Task: estimate the DFT-r2SCAN result for AcNp2O8 in C2/m, no. 12.
Answer: energy above hull 69 meV/atom, cohesive energy 6.16 eV/atom, states at Fermi level 0.66 per eV per atom, unenhanced Sommerfeld coefficient 17.2 mJ/(mol K²), density 7.79 g/cm³ and formation energy with spin-orbit coupling -3.021 eV/atom

Q: What does DFT-PBEsol give for Ti2Sn in P6_3/mmc, no. 194?
A: The lowest optical phonon at the zone centre (negative if imaginary) is 66.22 cm⁻¹, the mean linear thermal expansion coefficient at 300 K is 10.68 10⁻⁶/K, the thermal expansion coefficient across the c axis at 300 K is 8.744 10⁻⁶/K, the thermal expansion coefficient along the c axis at 300 K is 14.55 10⁻⁶/K, the mean Grüneisen parameter at 300 K is 1.798 and the heat capacity at constant pressure at 300 K is 72.60 J/(mol K).

Q: What does DFT-r2SCAN give for CaFeRuP2 in I-4m2, no. 119?
A: The energy above hull is 52 meV/atom, the cohesive energy is 4.80 eV/atom, the states at Fermi level is 0.31 per eV per atom, the unenhanced Sommerfeld coefficient is 3.65 mJ/(mol K²) and the density is 5.61 g/cm³.

Q: What does PBEsol+DMFT give for Na2MoBr6 in R-3, no. 148 (-4.5% strain along [11-20], no Poisson relaxation)?
A: The electronic heat capacity coefficient γ is 103.41 mJ/(mol K²).

Task: estimate the DFT-r2SCAN result for Na3NiMn3S8 in R-3m.
Answer: energy above hull 60 meV/atom, cohesive energy 3.69 eV/atom, states at Fermi level 0.38 per eV per atom, unenhanced Sommerfeld coefficient 13.3 mJ/(mol K²) and density 3.25 g/cm³

Task: estimate the DFT-r2SCAN result for LaCo2Si2 in P4/nmm, no. 129.
Answer: energy above hull 94 meV/atom, cohesive energy 5.10 eV/atom, states at Fermi level 0.68 per eV per atom, unenhanced Sommerfeld coefficient 8.05 mJ/(mol K²) and density 6.58 g/cm³

Q: What does DFT-r2SCAN give for Pu2Ni17 in P63/mmc?
A: The energy above hull is 32 meV/atom, the cohesive energy is 4.61 eV/atom, the states at Fermi level is 1.36 per eV per atom, the unenhanced Sommerfeld coefficient is 60.8 mJ/(mol K²), the density is 10.57 g/cm³ and the formation energy with spin-orbit coupling is -0.121 eV/atom.
Experiment gives it a density of 10.3 g/cm³ (Th2Ni17 type, X-ray).

Task: estimate the DFT-r2SCAN result for Ag2Au5Sb in Cmmm, no. 65.
Answer: energy above hull 79 meV/atom, cohesive energy 3.16 eV/atom, states at Fermi level 0.29 per eV per atom, unenhanced Sommerfeld coefficient 5.36 mJ/(mol K²), density 14.9 g/cm³ and formation energy with spin-orbit coupling 0.026 eV/atom

Q: What does DFT-r2SCAN give for Mn2PdS4 in C2/m, no. 12?
A: The energy above hull is 67 meV/atom, the cohesive energy is 3.92 eV/atom, the states at Fermi level is 0.30 per eV per atom, the unenhanced Sommerfeld coefficient is 4.90 mJ/(mol K²) and the density is 4.76 g/cm³.

Q: What does PBEsol+DMFT give for RuCoNiAl3 in P3m1?
A: The electronic heat capacity coefficient γ is 9.288 mJ/(mol K²).

Q: What does DFT-r2SCAN give for Nb5VW2 in I4/mmm, no. 139?
A: The energy above hull is 54 meV/atom, the cohesive energy is 6.59 eV/atom, the states at Fermi level is 1.05 per eV per atom, the unenhanced Sommerfeld coefficient is 19.84 mJ/(mol K²), the density is 10.8 g/cm³ and the formation energy with spin-orbit coupling is 0.015 eV/atom.

Task: estimate the r2SCAN+rVV10 result for La5Co2Te2 in Cmcm, no. 63.
Answer: energy above hull 54 meV/atom, cohesive energy 4.81 eV/atom, states at Fermi level 0.61 per eV per atom, unenhanced Sommerfeld coefficient 12.96 mJ/(mol K²), density 6.81 g/cm³ and formation energy with spin-orbit coupling -0.796 eV/atom

Task: estimate the DFT-r2SCAN result for BaPd4Ge in C2/m, no. 12.
Answer: energy above hull 78 meV/atom, cohesive energy 4.23 eV/atom, states at Fermi level 0.48 per eV per atom, unenhanced Sommerfeld coefficient 6.72 mJ/(mol K²) and density 8.84 g/cm³

Task: estimate the PBEsol+DMFT result for FeIr3 in P63/mmc (on the lattice of MoIr3).
Answer: electronic heat capacity coefficient γ 32.196 mJ/(mol K²)

Task: estimate the DFT-r2SCAN result for the PdAl2-based alloy with site fractions of 3/7 Ag on the Pd sublattice and 4/14 Sb on the Al sublattice (remark: it fails the test of stability).
Answer: volume change on forming from the elements 4.03 %, heat of formation -0.2763 eV/atom and energy above competing phases 0.2125 eV/atom

Task: estimate the PBEsol+DMFT result for a (0 0 1) slab of Ta2Rh2In in I4/mmm, no. 139 (8.4 Å thick film).
Answer: electronic heat capacity coefficient γ 11.085 mJ/(mol K²)

Q: What does DFT-r2SCAN give for Mg4In4Sn in I4/mmm, no. 139?
A: The energy above hull is 78 meV/atom, the cohesive energy is 2.27 eV/atom, the states at Fermi level is 0.36 per eV per atom, the unenhanced Sommerfeld coefficient is 7.74 mJ/(mol K²), the density is 5.29 g/cm³ and the formation energy with spin-orbit coupling is -0.080 eV/atom.

Task: estimate the r2SCAN+rVV10 result for melt-quenched amorphous GeTe6 (remark: a learned potential made the glass).
Answer: vibrational entropy at 300 K 6.01 k_B per atom and zero-point energy 18.0 meV/atom

Q: What does r2SCAN, harmonic give for KNiF5 in Pna2_1, no. 33?
A: The ratio of the lowest phonon gap's upper edge to its lower (1 if there is no gap) by r2SCAN is 1.18, the zero-point energy by r2SCAN is 57.0 meV per atom and the vibrational entropy at 298 K by r2SCAN is 175.0 J/(mol K).

Task: estimate the DFT-r2SCAN result for Ti3Fe8Ga in R3m.
Answer: energy above hull 32 meV/atom, cohesive energy 4.70 eV/atom, states at Fermi level 0.57 per eV per atom, unenhanced Sommerfeld coefficient 16.1 mJ/(mol K²) and density 6.97 g/cm³

Q: What does r2SCAN+rVV10 give for rock-salt LuTe?
A: The energy above hull is 68 meV/atom, the cohesive energy is 4.81 eV/atom, the states at Fermi level is 0.53 per eV per atom, the unenhanced Sommerfeld coefficient is 2.48 mJ/(mol K²), the density is 9.35 g/cm³ and the formation energy with spin-orbit coupling is -1.248 eV/atom.

Task: estimate the r2SCAN+rVV10 result for K2Hg3Ge2S8 in C2, no. 5.
Answer: vibrational entropy (50 K) 100 J/(mol K), vibrational entropy (100 K) 228 J/(mol K), vibrational entropy (200 K) 417 J/(mol K), vibrational entropy (298 K) 549 J/(mol K), vibrational entropy (600 K) 798 J/(mol K) and vibrational entropy (1000 K) 986 J/(mol K)

Task: estimate the PBEsol+DMFT result for Mn3Ni in I4/mmm, no. 139.
Answer: electronic heat capacity coefficient γ 28.340 mJ/(mol K²)

Task: estimate the DFT-r2SCAN result for Mn4Pd5Zn in P4/mmm, no. 123.
Answer: energy above hull 0.0 meV/atom, cohesive energy 4.04 eV/atom, states at Fermi level 0.14 per eV per atom, unenhanced Sommerfeld coefficient 3.3 mJ/(mol K²) and density 9.33 g/cm³